Computed values

r2SCAN predicts that TiZrHf2N4 (Pmmm) has a Debye temperature ΘD from the average sound velocity of 603.3 K.
r²SCAN+rVV10 predicts that Li3Cs2I5 (C2/m) has a constant-volume specific heat capacity at 298 K of 0.260 J/(g K).
r2SCAN predicts that Ga3La3Si (Imm2) has an enthalpy of formation of -0.77 eV atom⁻¹.
r2SCAN gives Al45V7 (C2/m) an average partial charge on vanadium by Bader partitioning of -0.46 e and an average partial charge on aluminum by Bader partitioning of 0.07 e.
vdW-DF3-opt1 predicts that Ag4PdCu (Pmmm) has a volume of 15.6 Å³ per atom.
r2SCAN gives Heusler InCu2Gd an elastic constant C11 of 139 GPa, an elastic constant C12 of 68.2 GPa and an elastic constant C44 of 43.7 GPa.
HSE06 gives GaMnMoC (P-3m1) a calculated bandgap energy of 0.00 eV.
a dielectric-dependent hybrid+SOC gives KNbO3/BaZrxGe1−xO3 (x = 0.25), (001) orientation, at the in-plane lattice constant of KNbO3 (remark: this method failed a lab check: barrier for electrons) a CBM of BaZr0.25Ge0.75O3 relative to KNbO3 of 1.022 eV.
r2SCAN gives PtRuNi2 (P4/mmm) an electric field gradient (EFG) Vzz at nickel nuclei of 0.96 ×10²¹ V/m², a nickel electric field gradient (EFG) asymmetry parameter of 0.00, an absolute value of eQV_zz/h at the nickel nucleus of 3.77 MHz, a highest ν_NQR(Ni) of 1.89 MHz and a ruthenium electric field gradient (EFG) asymmetry parameter of 0.00.
r²SCAN+U predicts that Mn2ZnO4 (I41/amd) has a calculated smallest direct band-gap energy Eg,dir of 1.56 eV. Experimentally, Mn2ZnO4 (I41/amd) has a band gap of 1.7 eV (spinel, p-type).
r2SCAN gives Cu3SbSe4 (I-42m) (remark: may be too low, without LO-TO splitting) a maximum phonon frequency of 213 cm^-1.
r²SCAN+rVV10 predicts that TiCa2Na4As4 (Cc) has an electric field gradient (EFG) Vzz at titanium nuclei of 0.94 ×10²¹ V/m², a titanium electric field gradient (EFG) asymmetry parameter of 0.91, an absolute value of eQV_zz/h at the titanium nucleus of 5.64 MHz and a highest ν_NQR(Ti) of 1.10 MHz.